At the r²SCAN level, monoclinic Li₂Y₂PaS₆ (space group C2/m) shows a mean Bader basin volume (Li) of 4.0 Å³, a mean Bader basin volume (Y) of 14.4 Å³, a mean Bader basin volume (Pa) of 19.9 Å³ and a mean Bader basin volume (S) of 32.5 Å³.

At the GGA-PBEsol level, hexagonal NaBeAs (space group P6₃/mmc) (ε_biax = -1% in the (101̄0) plane) (remark: without LO-TO splitting) shows a top optical phonon of 597 cm⁻¹.

According to r2SCAN with HSE06's shift, a-Sb₀.₅₇Te₀.₁₈Se₀.₁₄In₀.₁₁ (remark: a learned potential made the glass) has a refractive index at 1550 nm of 5.689.

At the r²SCAN level, tetragonal Hf₂ZrTaN (space group P4/mmm) shows a bulk modulus of 171 GPa.

According to r²SCAN, orthorhombic RhIrZn₆ (space group Pmm2) has a field gradient Vzz (Rh) of 1.33 ×10²¹ V/m².

At the GGA-PBEsol level, orthorhombic CaSnTi₂O₆ (space group Amm2) (remark: doubtful) shows a mean electron mass of 1.20 electron masses.

According to r2SCAN+rVV10, monoclinic PdTe₂O₅ (space group C2/c) has a field gradient Vzz (Te) of -49.8 ×10²¹ V/m² and a field gradient's asymmetry (Te) of 0.28.

According to r²SCAN, Mg2Pd21P6 (space group Fm-3m) has an energy of formation of -0.6 eV per atom.

At the r2SCAN+SOC level, hexagonal zinc oxide (ZnO) (space group P6₃mc) (remark: The undoped crystal's own electrons and holes change the coefficient by 10 μV/K or more up to 10¹⁸ per cm³ at 900 K, and the second set's often at heavier doping and lower temperature too. Those values hang on the gap, and on giving electrons and holes the same relaxation time. r2SCAN usually makes a gap too narrow) shows a undoped conductivity over relaxation time (a, 600 K) of 0.00012 ×10¹⁸ per Ω m s, a undoped conductivity over relaxation time (a, 900 K) of 0.0086 ×10¹⁸ per Ω m s, a undoped conductivity over relaxation time (c, 600 K) of 0.00012 ×10¹⁸ per Ω m s and a undoped conductivity over relaxation time (c, 900 K) of 0.0087 ×10¹⁸ per Ω m s.

At the r2SCAN+SOC level, orthorhombic silver copper sulfide (AgCuS) (space group Fddd) shows a valence spin splitting of 0.00 meV, a valence spin splitting coefficient α of 0.00 eV Å, a conduction spin splitting of 0.00 meV and a conduction spin splitting coefficient α of 0.00 eV Å.

According to MACE-MPA-0 (machine-learned potential), Hf3SnO8 (space group P2) has a volume of 12 Å³ per atom.

At the r²SCAN level, tetragonal MgCo₂NiC (space group P4/mmm) shows an energy of formation of 0.0 eV per atom.